First-principles data

SrMo2O2(P2O7)2 (P21/c) by HSE06 => Λ50 at room temperature (phonon BTE, HSE06) 18.6 nm, four-phonon scattering fraction for heat-carrying phonons at room temperature (BTE, HSE06) 20.3 %